Calculated properties

Calculations on Cd3ZnTe4 (P-43m) with HSEsol yield a unit cell volume of 259.2 Å³ and a number of formula units Z of 1.

With r2SCAN+rVV10, we obtain for C15H14AuCl2NS2 (C2/c) a unit cell volume (140 atoms) of 1565 Å³.

With PET-OMAD-S (machine-learned potential), we obtain for ordered W0.25Mo0.75P1.5Sb0.5 (Cm) a unit-cell volume (24 atoms) of 383.9 Å³ and a volume per atom of 16.00 Å³.

With PBEsol, we obtain for RuPtZnAl (F-43m) a unit cell volume of 215.3 Å³ and a number of atoms in the cell of 16.

With PBE0, we obtain for Ca7Mg4CdO12 (P3m1) a unit cell volume of 292.3 Å³ and a number of atoms in the cell of 24.

With rev-vdW-DF2, we obtain for SbB2N3 (P6_3/mmc) a conventional cell volume of 139.9 Å³, a number of formula units Z of 2 and a volume per atom of 11.66 Å³.

Calculations on CoSn2O6 (P-3m1) with r2SCAN+U+rVV10 yield a unit cell volume (9 atoms) of 107.1 Å³.

With r2SCAN, we obtain for W4IrRh3Ni16 (P-43m) a unit cell volume (Z = 1) of 279.2 Å³.

With PBE, we obtain for LuNiFeO4 (R3m) a unit cell volume (hexagonal axes) of 248.0 Å³, a number of atoms in the cell of 21 and a volume per atom of 11.81 Å³.

Calculations on HfCu4Zn (F-43m) with HSE06 yield a conventional cell volume of 331.0 Å³ and a number of formula units Z of 4.

With SevenNet-0 (machine-learned potential), we obtain for KAuS (Cmcm) (remark: doubtful: it relaxed to a cell whose proportions differ from the given one's by over 8%) a unit-cell volume (12 atoms) of 360.9 Å³ and a volume per atom of 30.08 Å³.

With HSE06+D3, we obtain for AgIn2AsTe2 (I-4m2) a unit cell volume of 366.6 Å³ and a number of formula units Z of 2.

With PBEsol, we obtain for Nb2MoPt (P4/mmm) a cell volume of 65.37 Å³ and a number of atoms in the cell of 4.

Calculations on Cd7STe6 (R3m) with Stillinger-Weber (force field) yield a cell volume V (hexagonal axes) of 1367 Å³, a number of atoms in the cell of 42 and a volume per atom of 32.56 Å³.

With SevenNet-0 (machine-learned potential), we obtain for alpha-elemental gallium (remark: doubtful: it relaxed to a cell whose proportions differ from the given one's by over 8%) a unit-cell volume of 162.0 Å³, a number of atoms in the cell of 8 and a volume per atom of 20.25 Å³.

Calculations on Cs2NiBr5 (I4mm) with HSE06 yield a volume of the conventional unit cell of 630.8 Å³ and a number of atoms in the cell of 16.

Calculations on CdBe4S2Se3 (Imm2) with PET-OMAD-S (machine-learned potential) yield a unit cell volume of 352.5 Å³ and a number of atoms in the cell of 20.

Calculations on LiY2RuO6 (C2/m) with r2SCAN yield a unit cell volume (20 atoms) of 227.2 Å³.

With AM05, we obtain for KLiTlSb (R3m) a volume of the conventional unit cell (hexagonal axes, 12 atoms) of 390.1 Å³.

Calculations on TiTe2 (titanium(IV) telluride) (R-3m) with rVV10 yield a unit-cell volume (hexagonal axes) of 259.0 Å³ and a number of formula units Z of 3.

With PET-MAD-S 1.6 (machine-learned potential), we obtain for In3PAsBi (Imm2) a unit cell volume of 365.3 Å³ and a number of atoms in the cell of 12.

With r2SCAN, we obtain for LiZn4N3 (P3m1) a volume of the conventional unit cell (Z = 1) of 91.76 Å³.

With MACE-MPA-0 (machine-learned potential), we obtain for Rb4HfSe4 (I-42m) a volume of the conventional unit cell (Z = 2) of 909.1 Å³.

With r2SCAN+rVV10, we obtain for KAcPo2 (P4/mmm) a volume of the conventional unit cell (Z = 1) of 153.4 Å³ and a volume per atom of 38.34 Å³.